{"compound": "magnesium hafnium oxide MgHf2O5", "space_group": "Cmcm", "system": "O_{i}, under the most favorable growth conditions for the defect", "method": "r²SCAN with HSE06 band edges", "formation energy with Fermi level at valence band top (charge +2) [eV]": 0.44, "formation energy with Fermi level at valence band top (charge +1) [eV]": 0.94, "formation energy with Fermi level at valence band top (charge 0) [eV]": 1.70, "formation energy with Fermi level at valence band top (charge -1) [eV]": 4.79, "formation energy with Fermi level at valence band top (charge -2) [eV]": 8.46}
{"compound": "bismuth indium sulfide Bi2In4S9", "space_group": "P-3c1", "system": "Cr_{In}, 4d site at (1/3, 2/3, 0.02), at the chemical potential limit minimizing the defect formation energy", "method": "r²SCAN with HSE06 band edges", "remark": "further charges may be stable", "formation energy with Fermi level at valence band top (charge +3) [eV]": 0.51, "formation energy with Fermi level at valence band top (charge +1) [eV]": 0.42, "formation energy with Fermi level at valence band top (charge 0) [eV]": 0.27, "formation energy with Fermi level at valence band top (charge -1) [eV]": 2.04}
{"compound": "SrTiO3 (strontium titanium trioxide)", "space_group": "R-3c", "system": "V_{Ti}, under the most favorable growth conditions for the defect", "method": "r²SCAN with HSE06 band edges", "remark": "further charges may be stable; By its imaginary polar vibration the perfect crystal would distort at 0 K, and these numbers are for the undistorted form", "formation energy with Fermi level at valence band top (charge +2) [eV]": 3.36, "formation energy with Fermi level at valence band top (charge +1) [eV]": 4.26, "formation energy with Fermi level at valence band top (charge 0) [eV]": 5.40, "formation energy with Fermi level at valence band top (charge -1) [eV]": 6.79, "formation energy with Fermi level at valence band top (charge -2) [eV]": 8.43, "formation energy with Fermi level at valence band top (charge -4) [eV]": 9.74}
{"compound": "Ca2Ge (dicalcium germanide)", "space_group": "Pnma", "system": "Mg_{Ca}, Wyckoff position 4c at (0.15, 0.25, 0.58), growth conditions giving the defect its lowest formation energy", "method": "r²SCAN with HSE06 band edges", "formation energy with Fermi level at valence band top (charge 0) [eV]": 0.19, "formation energy with Fermi level at valence band top (charge -1) [eV]": 1.17}